thortveitite-type magnesium pyroarsenate (C2/m), holes in the valence band by r2SCAN + spin-orbit coupling → S at carrier concentration 1e+18 cm⁻³ and T = 300 K 662 uV/K, S at carrier concentration 1e+19 cm⁻³ and T = 300 K 464 uV/K, S at carrier concentration 1e+20 cm⁻³ and T = 300 K 276 uV/K, S at carrier concentration 1e+21 cm⁻³ and T = 300 K 123 uV/K
stannite Ag2CdGeSe4 (I-42m), electrons by r2SCAN + spin-orbit coupling (remark: The undoped crystal's own electrons and holes change the coefficient by 10 μV/K or more up to 10¹⁸ per cm³ at 600 K and up to 10¹⁹ at 900 K, and the second set's often at heavier doping and lower temperature too. Those values hang on the gap, and on giving electrons and holes the same relaxation time. r2SCAN usually makes a gap too narrow. HSE06 gives these bands a gap of 0.81 eV) → S at carrier concentration 1e+18 cm⁻³ and T = 300 K -162 uV/K, S at carrier concentration 1e+19 cm⁻³ and T = 300 K -56 uV/K